First-principles data

- Na3Cr2Ti3O10 (space group P2/m, No. 10): r2SCAN+U volumetric mass density 3.92 g/cc, E_compound − E_competing phases 64 meV per atom
- GdAl4C4 (space group P-3m1, No. 164): r²SCAN volumetric mass density 4.61 g/cc, E_compound − E_competing phases 113 meV per atom, cohesive energy of the solid 5.65 eV atom⁻¹, density of states at the Fermi level 0.37 per eV per atom